DFT results

jeppeite (potassium hexatitanate) (C2/m, monoclinic) was studied in r²SCANh, where its unit cell volume (42 atoms) equals 528.4 Å³. Within DFT (PBEsol), Nb1 Ta1 W2 (P2/m, monoclinic) is found to have a unit cell volume (4 atoms) of 65.83 Å³. N4 Ru1 Ti2 Zr1 (R3m, rhombohedral) was studied in DFT (PBEsol), where its unit cell volume (hexagonal axes) equals 240.1 Å³ and its number of formula units Z equals 3. Within SevenNet-0 (machine-learned potential), Al1 Pt3 (Pm-3m, cubic) is found to have a unit cell volume (Z = 1) of 60.44 Å³. Cu2 S3 Se1 Si1 Zn1 (P1, triclinic) was studied in DFT (r2SCAN), where its unit cell volume equals 149.4 Å³ and its number of formula units Z equals 1. Within DFT (r2SCAN), Ag2CO3 (silver(I) carbonate) (P2_1/m, monoclinic) is found to have a unit cell volume (12 atoms) of 150.1 Å³. Within DFT (r2SCAN), Rh2Pt5B (P-6m2) is found to have a unit cell volume of 111.0 Å³ and a number of formula units Z of 1. LiAgBr2 (R-3m) was studied in r²SCAN+rVV10, where its unit cell volume (hexagonal axes, 12 atoms) equals 265.3 Å³. CdCN2 (cadmium carbodiimide) (R-3m, rhombohedral) was studied in rVV10, where its unit cell volume (hexagonal axes) equals 163.5 Å³ and its number of formula units Z equals 3. Co3 Cu1 In2 (P3m1, trigonal) was studied in DFT (PBEsol), where its unit cell volume equals 85.38 Å³ and its number of formula units Z equals 1. Within PET-OMAD-S (machine-learned potential), Ga1 N3 Sc2 (Immm, orthorhombic) is found to have a unit cell volume of 127.5 Å³ and a number of atoms in the cell of 12. Within PBE+U, ZnZrO3 (R3c) is found to have a unit cell volume (hexagonal axes, 30 atoms) of 354.0 Å³. Within r²SCAN+U, K2 O13 V5 (C2, monoclinic) is found to have a unit cell volume (Z = 2) of 771.6 Å³. Within r²SCAN+rVV10, Pr6RuBr10 (P-1) is found to have a unit cell volume of 580.9 Å³ and a number of atoms in the cell of 17. Al1 In2 P2 Sb1 (I4mm, tetragonal) was studied in SevenNet-0 (machine-learned potential), where its unit cell volume (12 atoms) equals 286.2 Å³. Ge3 Si8 Sn1 (P3m1, trigonal) was studied in MACE-MPA-0 (machine-learned potential), where its unit cell volume equals 267.6 Å³ and its number of atoms in the cell equals 12.